Computed values

compound	space group	method	Fermi energy range ΔEF between the two doping limits [eV]
ordered AgIn0.5Ga0.5Te2	I-4, no. 82	derived from HSE06, and from the study of doping limits (r²SCAN, against HSE06's band edges)	1.12